Computed values

Q: What does r2SCAN+SOC give for electrons in K3Y(BO3)2 in Pnnm?
A: The peak relaxation-time-normalized power factor at 300 K is 3.3 ×10¹⁰ W/(m K² s), the peak relaxation-time-normalized power factor at 600 K is 9.0 ×10¹⁰ W/(m K² s) and the peak relaxation-time-normalized power factor at 900 K is 16 ×10¹⁰ W/(m K² s).

Task: estimate the HSE06+SOC result for n-type conduction in Rb₃HSe₂O₈ (TRHSe) in C2/c.
Answer: peak relaxation-time-normalized power factor at 300 K 3.0 ×10¹⁰ W/(m K² s), peak relaxation-time-normalized power factor at 600 K 8.2 ×10¹⁰ W/(m K² s) and peak relaxation-time-normalized power factor at 900 K 14 ×10¹⁰ W/(m K² s)

Q: What does HSE06+SOC give for holes in KReO4 in I41/a (remark: The holes are so heavy that they may hop rather than move in bands, which the calculation assumes)?
A: The peak relaxation-time-normalized power factor at 300 K is 12 ×10¹⁰ W/(m K² s), the peak relaxation-time-normalized power factor at 600 K is 15 ×10¹⁰ W/(m K² s) and the peak relaxation-time-normalized power factor at 900 K is 15 ×10¹⁰ W/(m K² s).

Task: estimate the r2SCAN+SOC result for n-type conduction in B1 Cu2 Ga1 S4 in I4̄.
Answer: maximum S²σ/τ at 300 K for abs(S) ≥ 100 μV/K 12 ×10¹⁰ W/(m K² s)

Task: estimate the r2SCAN+SOC result for valence-band holes in sillimanite (Al₂SiO₅).
Answer: peak relaxation-time-normalized power factor at 300 K 15 ×10¹⁰ W/(m K² s), peak relaxation-time-normalized power factor at 600 K 23 ×10¹⁰ W/(m K² s) and peak relaxation-time-normalized power factor at 900 K 24 ×10¹⁰ W/(m K² s)

Q: What does r2SCAN+SOC give for electrons in AgGa5Se4S4 in P-42m (remark: The undoped crystal's own electrons and holes change the coefficient by 10 μV/K or more up to 10¹⁸ per cm³ at 900 K, and the second set's often at heavier doping and lower temperature too. Those values hang on the gap, and on giving electrons and holes the same relaxation time. r2SCAN usually makes a gap too narrow. HSE06 gives these bands a gap of 1.49 eV)?
A: The maximum S²σ/τ at 300 K for abs(S) ≥ 100 μV/K is 1.8 ×10¹⁰ W/(m K² s), the maximum S²σ/τ at 600 K for abs(S) ≥ 100 μV/K is 12 ×10¹⁰ W/(m K² s) and the maximum S²σ/τ at 900 K for abs(S) ≥ 100 μV/K is 30 ×10¹⁰ W/(m K² s).

Q: What does HSE06+SOC give for holes in Ba3P2S8 in P-3m1?
A: The peak relaxation-time-normalized power factor at 300 K is 5.8 ×10¹⁰ W/(m K² s), the peak relaxation-time-normalized power factor at 600 K is 15 ×10¹⁰ W/(m K² s) and the peak relaxation-time-normalized power factor at 900 K is 26 ×10¹⁰ W/(m K² s).

Q: What does HSE06+SOC give for n-type conduction in F1 Hf1 O4 V1 in C2/m?
A: The peak relaxation-time-normalized power factor at 300 K is 5.6 ×10¹⁰ W/(m K² s), the peak relaxation-time-normalized power factor at 600 K is 13 ×10¹⁰ W/(m K² s) and the peak relaxation-time-normalized power factor at 900 K is 19 ×10¹⁰ W/(m K² s).

Task: estimate the r2SCAN+SOC result for n-type conduction in Sr₂GeO₄ (strontium orthogermanate) in P2₁/c.
Answer: peak relaxation-time-normalized power factor at 600 K 7.3 ×10¹⁰ W/(m K² s) and peak relaxation-time-normalized power factor at 900 K 13 ×10¹⁰ W/(m K² s)

Task: estimate the r2SCAN+SOC result for valence-band holes in Cd1 S2 Zn1 in Pna2₁.
Answer: maximum S²σ/τ at 300 K for abs(S) ≥ 100 μV/K 11 ×10¹⁰ W/(m K² s)

Q: What does r2SCAN+SOC give for n-type conduction in double perovskite Ca₂LuNbO₆?
A: The peak relaxation-time-normalized power factor at 300 K is 21 ×10¹⁰ W/(m K² s), the peak relaxation-time-normalized power factor at 600 K is 44 ×10¹⁰ W/(m K² s) and the peak relaxation-time-normalized power factor at 900 K is 55 ×10¹⁰ W/(m K² s).

Task: estimate the r2SCAN+SOC result for valence-band holes in cubic cadmium peroxide.
Answer: maximum S²σ/τ at 300 K for abs(S) ≥ 100 μV/K 17 ×10¹⁰ W/(m K² s)

Q: What does HSE06+SOC give for n-type conduction in Ba2 Pb1 in Pnma?
A: The peak relaxation-time-normalized power factor at 300 K is 5.1 ×10¹⁰ W/(m K² s), the peak relaxation-time-normalized power factor at 600 K is 14 ×10¹⁰ W/(m K² s) and the peak relaxation-time-normalized power factor at 900 K is 24 ×10¹⁰ W/(m K² s).

Q: What does HSE06+SOC give for holes in In4As3P in Pmm2?
A: The peak relaxation-time-normalized power factor at 300 K is 7.7 ×10¹⁰ W/(m K² s), the peak relaxation-time-normalized power factor at 600 K is 26 ×10¹⁰ W/(m K² s) and the peak relaxation-time-normalized power factor at 900 K is 50 ×10¹⁰ W/(m K² s).

Q: What does HSE06+SOC give for n-type conduction in ZrSe₃ (zirconium triselenide) in Cmcm?
A: The maximum S²σ/τ at 600 K for abs(S) ≥ 100 μV/K is 48 ×10¹⁰ W/(m K² s).

Q: What does HSE06+SOC give for n-type conduction in Ca1 P1 Sb1 Sr1 Zn1 in Cmc2₁?
A: The peak relaxation-time-normalized power factor at 300 K is 6.2 ×10¹⁰ W/(m K² s), the peak relaxation-time-normalized power factor at 600 K is 13 ×10¹⁰ W/(m K² s) and the peak relaxation-time-normalized power factor at 900 K is 19 ×10¹⁰ W/(m K² s).

Q: What does HSE06+SOC give for valence-band holes in In2 S1 Sn1 in I4̄2d?
A: The peak relaxation-time-normalized power factor at 300 K is 10 ×10¹⁰ W/(m K² s), the peak relaxation-time-normalized power factor at 600 K is 30 ×10¹⁰ W/(m K² s) and the peak relaxation-time-normalized power factor at 900 K is 48 ×10¹⁰ W/(m K² s).

Q: What does HSE06+SOC give for n-type conduction in Ag3 S8 Ti1 Y3 in R3̄m?
A: The peak relaxation-time-normalized power factor at 300 K is 23 ×10¹⁰ W/(m K² s), the peak relaxation-time-normalized power factor at 600 K is 30 ×10¹⁰ W/(m K² s) and the peak relaxation-time-normalized power factor at 900 K is 31 ×10¹⁰ W/(m K² s).

Q: What does r2SCAN+SOC give for n-type conduction in NASICON-type CdZr₄(PO₄)₆ (remark: The electrons are so heavy that they may hop rather than move in bands, which the calculation assumes)?
A: The peak relaxation-time-normalized power factor at 300 K is 0.61 ×10¹⁰ W/(m K² s), the peak relaxation-time-normalized power factor at 600 K is 0.34 ×10¹⁰ W/(m K² s) and the peak relaxation-time-normalized power factor at 900 K is 0.46 ×10¹⁰ W/(m K² s).

Q: What does r2SCAN+SOC give for n-type conduction in P2 S6 Tl2 in Immm?
A: The peak relaxation-time-normalized power factor at 300 K is 13 ×10¹⁰ W/(m K² s), the peak relaxation-time-normalized power factor at 600 K is 23 ×10¹⁰ W/(m K² s) and the peak relaxation-time-normalized power factor at 900 K is 28 ×10¹⁰ W/(m K² s).

Task: estimate the DFT-HSE06 result for valence-band holes in Cl1 Dy1 H2 O2 in P2₁/m.
Answer: peak relaxation-time-normalized power factor at 300 K 8.2 ×10¹⁰ W/(m K² s), peak relaxation-time-normalized power factor at 600 K 24 ×10¹⁰ W/(m K² s) and peak relaxation-time-normalized power factor at 900 K 38 ×10¹⁰ W/(m K² s)

Task: estimate the HSE06+SOC result for valence-band holes in Cu1 Ge1 P1 S1 in R3m.
Answer: peak relaxation-time-normalized power factor at 300 K 9.5 ×10¹⁰ W/(m K² s), peak relaxation-time-normalized power factor at 600 K 24 ×10¹⁰ W/(m K² s) and peak relaxation-time-normalized power factor at 900 K 42 ×10¹⁰ W/(m K² s)

Q: What does r2SCAN+SOC give for n-type conduction in B2 C1 S1 in I4̄2d?
A: The maximum S²σ/τ at 300 K for abs(S) ≥ 100 μV/K is 8.7 ×10¹⁰ W/(m K² s).

Task: estimate the r2SCAN+SOC result for holes in Hg4SeS3 in Pmn21 (remark: The undoped crystal's own electrons and holes change the coefficient by 10 μV/K or more up to 10¹⁹ per cm³ at 300 K, up to 10²⁰ at 600 K and up to 10²⁰ at 900 K, and the second set's often at heavier doping and lower temperature too. Those values, of which some even have their sign reversed, hang on the overlap, and on giving electrons and holes the same relaxation time. r2SCAN can close a real gap).
Answer: maximum S²σ/τ at 300 K for abs(S) ≥ 100 μV/K 7.4 ×10¹⁰ W/(m K² s)

Task: estimate the HSE06+SOC result for electrons in Te2Se in R3m.
Answer: maximum S²σ/τ at 300 K for abs(S) ≥ 100 μV/K 1.6 ×10¹⁰ W/(m K² s)

Q: What does r2SCAN+SOC give for holes in HgCdTeS in R3m (remark: The undoped crystal's own electrons and holes change the coefficient by 10 μV/K or more up to 10¹⁹ per cm³ at 300 K, up to 10¹⁹ at 600 K and up to 10²⁰ at 900 K, and the second set's often at heavier doping and lower temperature too. Those values, of which some even have their sign reversed, hang on the gap, and on giving electrons and holes the same relaxation time. r2SCAN can close a real gap. HSE06 gives these bands a gap of 0.04 eV)?
A: The maximum S²σ/τ at 900 K for abs(S) ≥ 100 μV/K is 14 ×10¹⁰ W/(m K² s).

Task: estimate the r2SCAN+SOC result for n-type conduction in tetragonal lanthanum oxide chloride in P4/nmm.
Answer: peak relaxation-time-normalized power factor at 300 K 3.8 ×10¹⁰ W/(m K² s), peak relaxation-time-normalized power factor at 600 K 10 ×10¹⁰ W/(m K² s) and peak relaxation-time-normalized power factor at 900 K 16 ×10¹⁰ W/(m K² s)

Task: estimate the HSE06+SOC result for n-type conduction in Al4 Ba1 O7 in Pnma.
Answer: peak relaxation-time-normalized power factor at 300 K 2.6 ×10¹⁰ W/(m K² s) and peak relaxation-time-normalized power factor at 900 K 14 ×10¹⁰ W/(m K² s)

Task: estimate the HSE06+SOC result for n-type conduction in O7 P2 Pd1 Sr1 in Imma (remark: The electrons are so heavy that they may hop rather than move in bands, which the calculation assumes).
Answer: peak relaxation-time-normalized power factor at 300 K 6.1 ×10¹⁰ W/(m K² s), peak relaxation-time-normalized power factor at 600 K 6.8 ×10¹⁰ W/(m K² s) and peak relaxation-time-normalized power factor at 900 K 6.1 ×10¹⁰ W/(m K² s)

Q: What does r2SCAN+SOC give for valence-band holes in wurtzite zinc monoselenide?
A: The peak relaxation-time-normalized power factor at 300 K is 5.6 ×10¹⁰ W/(m K² s), the peak relaxation-time-normalized power factor at 600 K is 18 ×10¹⁰ W/(m K² s) and the peak relaxation-time-normalized power factor at 900 K is 38 ×10¹⁰ W/(m K² s).

Q: What does r2SCAN+SOC give for electrons in Cu2GaAlS4 in I-42m?
A: The peak relaxation-time-normalized power factor at 300 K is 4.1 ×10¹⁰ W/(m K² s), the peak relaxation-time-normalized power factor at 600 K is 15 ×10¹⁰ W/(m K² s) and the peak relaxation-time-normalized power factor at 900 K is 32 ×10¹⁰ W/(m K² s).

Task: estimate the HSE06+SOC result for n-type conduction in La₂O₂Se (lanthanum oxyselenide) in P3̄m1.
Answer: peak relaxation-time-normalized power factor at 300 K 9.3 ×10¹⁰ W/(m K² s), peak relaxation-time-normalized power factor at 600 K 29 ×10¹⁰ W/(m K² s) and peak relaxation-time-normalized power factor at 900 K 49 ×10¹⁰ W/(m K² s)